DFT results

[r²SCAN+U] CaCr2F10 [C2, monoclinic]: effective mass of electrons = 29.00 m_e
[DFT (PBEsol)] LiFeBr2I2 [C2, monoclinic], (001) biaxial strain, ε = +1.5%: effective mass of electrons = 5.11 m_e
[DFT (PBEsol)] ScInY2N4 [Cm, monoclinic]: effective mass of electrons = 0.37 m_e
[DFT (r2SCAN)] AgRhF4 [P2_1/c, monoclinic]: effective mass of electrons = 3.90 m_e
[DFT (r2SCAN)] Ca4HfN4 [P-1, triclinic]: effective mass of electrons = 0.45 m_e
[DFT (r2SCAN)] Cs2SnH6 [P-3m1, trigonal]: effective mass of electrons = 0.40 m_e
[DFT (LDA)] NaAgAl2S2Te2 [C2, monoclinic]: effective mass of electrons = 0.21 m_e
[r²SCAN+rVV10] C4H8CdO6 [P2_1/c, monoclinic]: effective mass of electrons = 0.91 m_e
[GLLB-SC] MgZnO2 [R3m]: effective mass of electrons = 0.33 m_e
[DFT (r2SCAN)] Cs2Si(OH)6 [R-3]: effective mass of electrons = 0.46 m_e
[r²SCAN+rVV10] CH8N10 [P-1, triclinic]: effective mass of electrons = 9.00 m_e
[DFT (r2SCAN)] RuS2 [Pnnm, orthorhombic]: effective mass of electrons = 0.51 m_e
[r²SCAN+rVV10] C12H6N4 [C2/c, monoclinic]: effective mass of electrons = 2.90 m_e
[MS2] KRuAlH6 [P312, trigonal]: effective mass of electrons = 0.92 m_e
[DFT (PBEsol)] Ca4SbTe2Cl [I4/mmm, tetragonal] (remark: doubtful): effective mass of electrons = 0.36 m_e
[rVV10] C6H6BFO2 [P2_1/c, monoclinic] (remark: doubtful): effective mass of electrons = 2.71 m_e
[r²SCAN+rVV10] FrYbCl3 [Pm-3m, cubic]: effective mass of electrons = 0.35 m_e
[r²SCAN+rVV10] C14H10FN3O [P-1, triclinic]: effective mass of electrons = 5.10 m_e
[TASK] MnLi2SiTe4 [I-42m, tetragonal]: effective mass of electrons = 0.85 m_e
[r²SCAN+rVV10] PtZnSi4N4 [P4_2/mcm, tetragonal]: effective mass of electrons = 1.25 m_e
[DFT (r2SCAN)] Ce2(CN2)NBr [Cmmm]: effective mass of electrons = 1.20 m_e
[DFT (r2SCAN)] Sr6Nb2O11 [P1, triclinic]: effective mass of electrons = 2.00 m_e
[DFT (r2SCAN)] MgCd3ZnS3Se2 [P1, triclinic], P1 ordering, 47% unlike pairs: effective mass of electrons = 0.17 m_e
[HSE06 with spin-orbit coupling where it matters, over all directions] Ba2Ge3SiO10 [P2_1, monoclinic], carriers: electrons: effective mass of electrons = 0.49 m_e